Calculated properties

Q: What does r2SCAN+rVV10 give for cubic Nb₇Ge (space group Pm3̄)?
A: The volume of the conventional unit cell is 140.7 Å³ and the number of formula units Z is 1.

Task: estimate the HSE06 hybrid DFT result for scheelite-type europium orthoniobate.
Answer: volume of the conventional unit cell 308.2 Å³, number of atoms in the cell 24 and volume per atom 12.84 Å³

Q: What does DFT (PBEsol) give for ScZrP2 (space group R-3m)?
A: The volume of the conventional unit cell (hexagonal axes, 12 atoms) is 215.7 Å³.

Q: What does MACE-MPA-0 (machine-learned potential) give for monoclinic Ti₆C₃O₂ (space group C2/m)?
A: The volume of the conventional unit cell (22 atoms) is 241.4 Å³.

Task: estimate the r2SCAN meta-GGA result for HfNiSi (space group R-3m).
Answer: volume of the conventional unit cell (hexagonal axes, Z = 12) 583.3 Å³

Task: estimate the PET-OMat-S (machine-learned potential) result for rhombohedral B₂Al₅As₄P₃ (space group R3m).
Answer: volume of the conventional unit cell (hexagonal axes, Z = 3) 826.7 Å³

Q: What does r2SCAN meta-GGA give for tetragonal Mg₂WAu₃ (space group P4/mmm)?
A: The volume of the conventional unit cell is 101.2 Å³ and the number of atoms in the cell is 6.

Q: What does HSEsol give for Ba2GeP2 (space group P21/c)?
A: The volume of the conventional unit cell is 574.6 Å³, the number of formula units Z is 4 and the volume per atom is 28.73 Å³.

Q: What does DFT (PBEsol) give for InGa3P2As2 (space group R3m)?
A: The volume of the conventional unit cell (hexagonal axes) is 543.7 Å³ and the number of formula units Z is 3.

Q: What does r2SCAN meta-GGA give for tetragonal strontium gallium tantalate (Sr₂GaTaO₆) (space group I4/m)?
A: The volume of the conventional unit cell is 245.2 Å³, the number of formula units Z is 2 and the volume per atom is 12.26 Å³.

Q: What does r2SCAN+rVV10 give for orthorhombic YGeNO₂ (space group Imma)?
A: The volume of the conventional unit cell is 215.3 Å³, the number of atoms in the cell is 20 and the volume per atom is 10.76 Å³.

Q: What does mBEEF give for BaZrF6 (space group Cmme)?
A: The volume of the conventional unit cell (32 atoms) is 490.0 Å³.

Q: What does PET-MAD-S 1.6 (machine-learned potential) give for TaW3Ru2 (space group Cmm2)?
A: The volume of the conventional unit cell is 186.4 Å³ and the number of formula units Z is 2.

Q: What does LDA+U give for hexagonal magnesium oxide (MgO) (space group P6₃mc)?
A: The volume of the conventional unit cell is 231.4 Å³ and the number of formula units Z is 10.

Task: estimate the r2SCAN-L result for TaNi3 (space group Pm-3n).
Answer: volume of the conventional unit cell (Z = 2) 99.73 Å³ and volume per atom 12.47 Å³

Task: estimate the PET-OMat-S (machine-learned potential) result for rhombohedral NaHoS₂ (space group R3̄m) (remark: not the ground state).
Answer: volume of the conventional unit cell (hexagonal axes, Z = 3) 272.7 Å³ and volume per atom 22.72 Å³

Q: What does DFT-LDA give for monoclinic BaSrCa₂Zn₄Sn₄ (space group C2/m) (remark: doubtful: it relaxed to a cell whose proportions differ from the given one's by over 8%)?
A: The volume of the conventional unit cell (24 atoms) is 589.4 Å³.

Task: estimate the r2SCAN meta-GGA result for CaLaRu2Ga2 (space group P4mm).
Answer: volume of the conventional unit cell (Z = 1) 132.8 Å³

Q: What does PET-OMat-S (machine-learned potential) give for PdCuIn2 (space group P4/mmm)?
A: The volume of the conventional unit cell (Z = 1) is 70.91 Å³.

Q: What does r2SCAN meta-GGA give for orthorhombic Sr₃CuGa₂ (space group Pnma)?
A: The volume of the conventional unit cell (Z = 4) is 731.8 Å³.

Task: estimate the r2SCAN meta-GGA result for cubic Cs₂KIrO₆ (space group Fm3̄m).
Answer: volume of the conventional unit cell (40 atoms) 730.2 Å³

Q: What does r2SCAN meta-GGA give for monoclinic Zn₂Pt₃O₈ (space group C2/m)?
A: The volume of the conventional unit cell is 300.6 Å³ and the number of atoms in the cell is 26.

Task: estimate the DFT (PBEsol) result for hexagonal LiHg₃ (space group P6₃/mmc).
Answer: volume of the conventional unit cell (8 atoms) 161.4 Å³

Task: estimate the r2SCAN+rVV10 result for rhombohedral GeSbTe₃ (space group R3m).
Answer: volume of the conventional unit cell (hexagonal axes) 454.8 Å³, number of formula units Z 3 and volume per atom 30.32 Å³